When La5Sc4Ag4 (space group I4/m, tetragonal) is calculated with r2SCAN, the volume dependence of the magnetic moment, ∂ln m/∂ln V is 2.08 and the K is 48.8 GPa.
When HfTi2Al2 (space group P4/mbm, tetragonal) is calculated with r2SCAN, the volume dependence of the magnetic moment, ∂ln m/∂ln V is 2.40 and the K is 113 GPa.